Simulation summary

HSE06 run on YCu3P2 (space group P-3m1) finished: near-Fermi-level density of states (DOS, window half-width ≈ 0.4 eV) = 0.048 states/eV per atom
r²SCAN+rVV10 run on Bi5Ti2O12 (space group No. 12) finished: near-Fermi-level density of states (DOS, window half-width ≈ 0.4 eV) = 0.152 states/eV per atom
GGA-PBEsol run on Ni2Pd9Se (space group No. 123) finished: near-Fermi-level density of states (DOS, window half-width ≈ 0.4 eV) = 1.434 states/eV per atom, spin polarisation of the electronic states near the Fermi level = -31.84 %, maximum local spin moment = 0.810 Bohr magnetons
rev-vdW-DF2 run on Al3B3N4P2 (space group No. 156) finished: near-Fermi-level density of states (DOS, window half-width ≈ 0.4 eV) = 0.093 states/eV per atom
HSE06 run on NiY6Si2 (space group No. 189) finished: near-Fermi-level density of states (DOS, window half-width ≈ 0.4 eV) = 0.928 states/eV per atom
HSE06 run on PtSn4-type Sn4Ir finished: near-Fermi-level density of states (DOS, window half-width ≈ 0.4 eV) = 0.301 states/eV per atom
r²SCAN run on Al2AgZn3 (space group No. 6) (remark: doubtful: it relaxed to a cell whose proportions differ from the given one's by over 8%) finished: near-Fermi-level density of states (DOS, window half-width ≈ 0.4 eV) = 0.260 states/eV per atom, highest Gamma-point phonon wavenumber of the calculated cell = 296.4 cm⁻¹, energy of mixing ΔE_mix (reference states: Ag2Al and Zn2Al, both in space group Cmcm) = 6.290 meV per atom
LDA run on BiY6O12 (space group No. 148), N_{O} (4-fold site), 4.17% N finished: near-Fermi-level density of states (DOS, window half-width ≈ 0.4 eV) = 0.082 states/eV per atom
r²SCAN run on Ti2MgO4 (space group No. 227), -3.6% biaxial strain in the (111) plane, other dimensions held finished: near-Fermi-level density of states (DOS, window half-width ≈ 0.4 eV) = 0.529 states/eV per atom, strain energy per atom = 40.56 meV per atom, mean in-plane stress σ∥ (positive = tensile) = -17.45 GPa
HSE06 run on Pt2Pd5 (space group C2/m), neutral Pd vacancy (next to 9 Pd and 3 Pt), 28-atom cell finished: near-Fermi-level density of states (DOS, window half-width ≈ 0.4 eV) = 1.155 states/eV per atom
r²SCAN run on Ir2GaGe (space group Pmc21), 1 + 1 superlattice finished: near-Fermi-level density of states (DOS, window half-width ≈ 0.4 eV) = 0.296 states/eV per atom
optB88-vdW run on W3Si5C8 (space group No. 156) finished: near-Fermi-level density of states (DOS, window half-width ≈ 0.4 eV) = 0.366 states/eV per atom
HISS run on Pt5Cu (space group P4/mmm), neutral Cu vacancy, 24-atom cell finished: near-Fermi-level density of states (DOS, window half-width ≈ 0.4 eV) = 0.904 states/eV per atom
HISS run on Au3Ta2 (space group No. 69) finished: near-Fermi-level density of states (DOS, window half-width ≈ 0.4 eV) = 0.478 states/eV per atom
GGA-PBEsol run on Zn4NiSc (space group No. 51), Hf_{Sc}, 1 in 4 finished: near-Fermi-level density of states (DOS, window half-width ≈ 0.4 eV) = 0.477 states/eV per atom
GGA-PBEsol run on CuNiSc (space group No. 107), Pt_{Cu}, 1 in 9 finished: near-Fermi-level density of states (DOS, window half-width ≈ 0.4 eV) = 0.708 states/eV per atom
GGA-PBEsol run on Ir6LiAl5 (space group Cmmm), +1.5% uniaxial strain along [001], other dimensions held finished: near-Fermi-level density of states (DOS, window half-width ≈ 0.4 eV) = 0.208 states/eV per atom, uniaxial stress (tension positive) = 5.736 GPa
r²SCAN+SOC run on Sc2ZrS3 (space group P63/mmc), neutral Sc interstitial, 36-atom cell finished: near-Fermi-level density of states (DOS, window half-width ≈ 0.4 eV) = 0.490 states/eV per atom
r²SCAN+SOC run on WTa2Hf2C5 (space group No. 166), neutral V_{C} (next to 3 Ta and 3 W), 40-atom cell finished: near-Fermi-level density of states (DOS, window half-width ≈ 0.4 eV) = 0.258 states/eV per atom
r²SCAN+D3(BJ)-ATM run on Ti3N2O (space group No. 12) finished: near-Fermi-level density of states (DOS, window half-width ≈ 0.4 eV) = 0.427 states/eV per atom
GGA-PBEsol run on Al4Ni2PtRu (space group No. 99) finished: near-Fermi-level density of states (DOS, window half-width ≈ 0.4 eV) = 0.405 states/eV per atom
optB88-vdW run on NbVInC (space group P-3m1) finished: near-Fermi-level density of states (DOS, window half-width ≈ 0.4 eV) = 0.602 states/eV per atom
r²SCAN run on Al2Ir3Ta (space group No. 123) finished: near-Fermi-level density of states (DOS, window half-width ≈ 0.4 eV) = 0.287 states/eV per atom